BaZrN2 [R-3m] was studied in r2SCAN meta-GGA, where its E$_f$ equals -1.40 eV/atom.

As measured, MnSO4 (Cmcm) has a formation enthalpy of -1.8402 eV/atom (298 K). α-manganese sulfate was studied in r2SCAN+U, where its E$_f$ equals -1.85 eV/atom.

Within AM05, HfNiSi [P4/nmm] is found to have an E$_f$ of -0.93 eV/atom.

SnPtSSe$_3$ [#8] was studied in MACE-MPA-0+D3(BJ) (machine-learned potential), where its E$_f$ equals -0.42 eV/atom.

BaSrMg$_4$BiAs$_3$ [#12] was studied in r2SCAN meta-GGA, where its E$_f$ equals -1.03 eV/atom.

LaSnO [#129] was studied in r2SCAN+rVV10, where its E$_f$ equals -2.35 eV/atom.

Within r2SCAN+U, K2BaFeO4 [I-4] is found to have an E$_f$ of -1.90 eV/atom.

Within rev-vdW-DF2, Bi$_2$O$_2$BrI [#99] is found to have an E$_f$ of -1.30 eV/atom.

Within r2SCAN meta-GGA, Ba2Pt8P [Amm2] is found to have an E$_f$ of -0.74 eV/atom.

Within r2SCAN meta-GGA, CaAlGe$_2$ [#164] is found to have an E$_f$ of -0.50 eV/atom.

Within r2SCAN meta-GGA, Ca$_2$GaAl [#123] is found to have an E$_f$ of -0.34 eV/atom.

Within SevenNet-l3i5+D3(BJ) (machine-learned potential), CCl3F3Ge [C2/m] is found to have an E$_f$ of -1.29 eV/atom.

Cu$_5$Ag$_3$ [#123] was studied in r2SCAN meta-GGA, where its E$_f$ equals 0.05 eV/atom.

Within PET-OMat-S (machine-learned potential), Nb$_4$ZnAlN$_2$ [#187] (remark: doubtful: it relaxed to a cell whose proportions differ from the given one's by over 8%) is found to have an E$_f$ of -0.61 eV/atom.

K2Na3InO4 [Pnnm] was studied in r2SCAN meta-GGA, where its E$_f$ equals -1.55 eV/atom.

LuKO$_2$ [#166] was studied in DFT (PBEsol), where its E$_f$ equals -2.57 eV/atom.

Sc$_4$RhLi$_2$Ga [#166] was studied in r2SCAN meta-GGA, where its E$_f$ equals -0.48 eV/atom.

Within r2SCAN meta-GGA, Mn$_3$Pt$_{12}$Ga [#229] is found to have an E$_f$ of -0.49 eV/atom.

Within r2SCAN+rVV10, TiBiH [P4/nmm] is found to have an E$_f$ of -0.38 eV/atom.

Cs$_2$MnNp$_2$Se$_6$ [#12] was studied in r2SCAN+rVV10, where its E$_f$ equals -1.49 eV/atom.

Within DFT (PBEsol), Ag2B2SeTe3 [C2] is found to have an E$_f$ of 0.14 eV/atom.

In the lab, ZnS2O6(H2O)6 (phase not stated) shows a formation enthalpy of -735.2 kcal/mol (298 K). ZnS$_2$O$_6$·6H$_2$O [#2] was studied in r2SCAN+rVV10, where its E$_f$ equals -1.20 eV/atom.

Within r2SCAN+rVV10, CuScSnTe$_3$ [#63] is found to have an E$_f$ of -0.67 eV/atom.

Within DFT (PBEsol), LaPd$_4$Zn [#65] is found to have an E$_f$ of -0.70 eV/atom.

Within BEEF-vdW, AgCu$_5$ [#189] is found to have an E$_f$ of 0.07 eV/atom.

1T-Nb$_2$CS$_2$ [#164] was studied in r2SCAN+rVV10, where its E$_f$ equals -1.05 eV/atom.

Be$_7$Si$_2$O$_{11}$ [#21] was studied in r2SCAN meta-GGA, where its E$_f$ equals -2.90 eV/atom.

CeV$_3$O$_9$ [#2] was studied in r2SCAN meta-GGA, where its E$_f$ equals -2.78 eV/atom.

Within PET-OMat-S (machine-learned potential), Fe$_6$CoSi$_7$ [#123] is found to have an E$_f$ of -0.48 eV/atom.

Within DFT-LDA, YScSb$_2$ [#164] (remark: doubtful: it includes the strain energy of another functional's geometry) is found to have an E$_f$ of -1.06 eV/atom.

Within r2SCAN meta-GGA, TiMoIr6 [P-6m2] is found to have an E$_f$ of -0.59 eV/atom.

Within revTPSS, NaSrAs [#216] (remark: doubtful: it includes the strain energy of another functional's geometry) is found to have an E$_f$ of -0.90 eV/atom.